At the r2SCAN meta-GGA level, Cs3La3Te2S4 [P1, #1] shows a unit-cell volume (Z = 1) of 443.9 Å³.

At the HSE06 hybrid DFT level, LiIn5S8 [F-43m, #216] shows a unit-cell volume of 1259 Å³, a number of atoms in the cell of 56 and a volume per atom of 22.48 Å³.

According to DFT (PBEsol), LaAg4Zn [Cmmm] has a unit-cell volume of 238.3 Å³ and a number of formula units Z of 2.

According to SevenNet-l3i5 (machine-learned potential), rock-salt LaSe [Fm-3m] has a unit-cell volume (Z = 4) of 227.5 Å³.